Sc2WC3 in Immm | Meep, on r2SCAN | contrast for dense lines and spaces on the mask 94.2 % | mask-induced best-focus difference between two pitches 6.9 nm